Q: What does DFT-r2SCAN give for Ag<sub>7</sub>PS<sub>6</sub> (P2<sub>1</sub>3)?
A: The stiffness coefficient c<sub>11</sub> is 65.1 GPa, the stiffness coefficient c<sub>12</sub> is 41.2 GPa and the stiffness coefficient c<sub>44</sub> is 15.4 GPa.

Task: estimate the DFT-PBEsol result for SrFeGe (P4/nmm) (remark: not the ground state).
Answer: E<sub>form</sub> -0.3 eV/atom

Task: estimate the DFT-r2SCAN result for Sc<sub>6</sub>P<sub>5</sub> (C2/m).
Answer: G 60.6 GPa, Young's modulus of elasticity 147 GPa, Poisson's ratio (μ) 0.22, density 3.19 g/cm^3, bulk modulus (K) 86.3 GPa and universal anisotropy index (5G_V/G<sub>R</sub> + K<sub>V</sub>/K<sub>R</sub> − 6) 0.31

Task: estimate the DFT-r2SCAN result for Hf<sub>3</sub>GeAs<sub>2</sub> (Immm).
Answer: average net Bader charge per Hf atom 1.71 e, average net Bader charge per Ge atom -1.74 e and average net Bader charge per As atom -1.69 e